With GGA-PBEsol, we obtain for MgSiPAs (I212121) a unit-cell volume (16 atoms) of 351.6 Å³ and a volume per atom of 21.97 Å³.
With GGA-PBEsol, we obtain for Li2RhH3 (Immm) a unit-cell volume of 91.68 Å³ and a number of formula units Z of 2.
Calculations on hexagonal Ta2SiC (P63/mmc) with r²SCAN yield a unit-cell volume of 109.8 Å³ and a number of formula units Z of 2.
Calculations on cubic Mn4N (Pm-3m) with GGA-PBEsol (remark: doubtful) yield a unit-cell volume of 50.64 Å³ and a number of formula units Z of 1.
With r2SCAN+U, we obtain for YCrGeO5 (Pbam) a unit-cell volume of 353.0 Å³ and a number of formula units Z of 4.
Calculations on Mg2ScSn3 (Cmmm) with r2SCAN+D3(BJ)-ATM yield a unit-cell volume of 270.7 Å³ and a number of formula units Z of 2.
With r²SCAN, we obtain for orthorhombic Sc2S2Te (Immm) a unit-cell volume (Z = 2) of 251.8 Å³.
With r²SCAN, we obtain for tetragonal LiV2H6 (I4/mmm) a unit-cell volume of 121.5 Å³ and a number of atoms in the cell of 18.
Calculations on monoclinic Sb2O5 (C2/c) with GGA-PBE yield a unit-cell volume (28 atoms) of 338.8 Å³.
With PET-OMat-S (machine-learned potential), we obtain for tetragonal RbLiBr2 (P4/nmm) a unit-cell volume of 257.8 Å³ and a number of atoms in the cell of 8.
With SevenNet-l3i5 (machine-learned potential), we obtain for Ta4Ru2NiAl9 (P4mm) a unit-cell volume of 245.0 Å³ and a number of atoms in the cell of 16.
With GGA-PBE, we obtain for monoclinic Ba2LaTaO6 (C2/m) a unit-cell volume of 329.0 Å³ and a number of atoms in the cell of 20.
With RPBE, we obtain for LaAu3InAl (P2/m) a unit-cell volume of 133.6 Å³ and a number of atoms in the cell of 6.
Calculations on rhombohedral ZnPbPAs (R3m) with GGA-PBEsol yield a unit-cell volume (hexagonal axes) of 296.2 Å³ and a number of atoms in the cell of 12.
Calculations on PbMgSSe (R3m) with PET-OMAD-S (machine-learned potential) yield a unit-cell volume (hexagonal axes) of 1093 Å³ and a number of atoms in the cell of 48.
Calculations on Sc2ZnSi (P4/mmm) with SevenNet-l3i5 (machine-learned potential) yield a unit-cell volume (4 atoms) of 71.26 Å³.
With PET-OMat-S (machine-learned potential), we obtain for monoclinic RuCo4Si10 (C2/m) a unit-cell volume (30 atoms) of 396.1 Å³.
With r2SCAN+rVV10, we obtain for WMoS4 (P-6m2) a unit-cell volume of 108.4 Å³, a number of formula units Z of 1 and a volume per atom of 18.06 Å³.
Calculations on K3NaS2 (P-4m2) with r²SCAN yield a unit-cell volume (6 atoms) of 188.6 Å³ and a volume per atom of 31.44 Å³.
Calculations on full-Heusler Co2TiSn with GGA-PBE yield a unit-cell volume of 225.9 Å³ and a number of atoms in the cell of 16.
Calculations on beta-HgS (F-43m) with Stillinger-Weber (force field) yield a unit-cell volume of 201.0 Å³, a number of formula units Z of 4 and a volume per atom of 25.13 Å³.
With GGA-PBE, we obtain for beta-quartz GeO2 a unit-cell volume of 152.4 Å³ and a number of atoms in the cell of 9.
Calculations on trigonal AgCuCl2 (P3m1) with r²SCAN yield a unit-cell volume (4 atoms) of 88.72 Å³.
Calculations on zinc-blende BP (F-43m) with r2SCAN-L yield a unit-cell volume of 93.52 Å³ and a number of formula units Z of 4.
With GGA-PBEsol, we obtain for orthorhombic InGa5NSb5 (Pmm2) a unit-cell volume (12 atoms) of 309.1 Å³ and a volume per atom of 25.76 Å³.
Calculations on hexagonal ThRhSb (P63mc) with r²SCAN yield a unit-cell volume (Z = 2) of 152.3 Å³.
With r²SCAN, we obtain for orthorhombic HfScAs (Pmm2) a unit-cell volume (Z = 2) of 115.9 Å³.
Calculations on monoclinic Hf2ZrSnS8 (P2/m) with rev-vdW-DF2 yield a unit-cell volume (Z = 1) of 270.5 Å³ and a volume per atom of 22.54 Å³.
With GGA-PBEsol, we obtain for tetragonal LaPt4Al2 (I4/mmm) a unit-cell volume (Z = 2) of 239.6 Å³.
With r²SCAN, we obtain for orthorhombic InO(OH) (Pmn21) a unit-cell volume of 80.24 Å³ and a number of formula units Z of 2.
Calculations on orthorhombic Na3Ir4Pd2B6 (C222) with r²SCAN yield a unit-cell volume (30 atoms) of 424.5 Å³.
With GGA-PBE, we obtain for Heusler Co2MnGa a unit-cell volume of 186.2 Å³, a number of formula units Z of 4 and a volume per atom of 11.64 Å³.